First-principles data

MoV2F8 (C2/m)
functional: r²SCAN+U
constant-volume heat capacity at 50 K: 36 J/(mol K)
constant-volume heat capacity at 100 K: 104 J/(mol K)
constant-volume heat capacity at 200 K: 192 J/(mol K)
constant-volume heat capacity at 298 K: 230 J/(mol K)
constant-volume heat capacity at 600 K: 262 J/(mol K)
constant-volume heat capacity at 1000 K: 270 J/(mol K)

Ba2Fe2Ti4O13 (C2/m)
functional: r²SCAN+U
constant-volume heat capacity at 50 K: 57 J/(mol K)
constant-volume heat capacity at 100 K: 162 J/(mol K)
constant-volume heat capacity at 200 K: 321 J/(mol K)
constant-volume heat capacity at 298 K: 405 J/(mol K)
constant-volume heat capacity at 600 K: 487 J/(mol K)
constant-volume heat capacity at 1000 K: 510 J/(mol K)